Simulation summary

Crystal & Space group & System & Theory & Remark & Result \\
\hline
Sc2C3N6 & R-3c & Pb substituting for Sc, 1 in 8 & HSE06 & - & theoretical width of the largest electronic gap close to EF 2.705 eV; theoretical energy separation between the highest filled and lowest empty states 0.690 eV; total spin moment per cell 1 Bohr magnetons; maximum site-projected spin moment 0.186 Bohr magnetons \\
Fe3GeRh4 & P4/mmm, #123 & 8 GPa & SevenNet-l3i5 (machine-learned potential) & doubtful: it relaxed to a cell whose proportions differ from the given one's by over 8% & lowest zone-center optical phonon frequency (negative if imaginary) 54.10 1/cm \\
amorphous Al2O3/Ta3Lu interface & - & - & r2SCAN with HSE06 band edges & a learned potential made the glass; doubtful & Schottky barrier Φp 4.89 eV \\
YCoRuSi2 & I-4m2 & - & r2SCAN & - & shear modulus μ 99.9 GPa; E-modulus 248 GPa; Poisson ratio (ν) 0.24; theoretical density 6.52 g/cm³; modulus of hydrostatic compression 158 GPa; elastic anisotropy (universal index) 0.12 \\
Au2ZnZr & Pmmn, #59 & - & r2SCAN & - & Zr 4d contribution to N(EF) in states per eV per Zr atom 0.89; Au 5d contribution to N(EF) in states per eV per Au atom 0.090; Zn 3d contribution to N(EF) in states per eV per Zn atom 0.006 \\
antifluorite GeMg2 & - & - & r2SCAN+D3 & - & average volume per atom 21 Å3/atom \\
Ga4RhSr & Cmcm, #63 & - & r2SCAN & - & average net Bader charge per Sr atom 1.31 e; average net Bader charge per Rh atom -1.11 e; average net Bader charge per Ga atom -0.05 e \\
Hf4AuSnN2 & P-6m2 & (11-20) surface, 6.5 Å film & HSE06 & doubtful: it includes the strain energy of another functional's geometry & surface formation energy 1.8 J/m^2 \\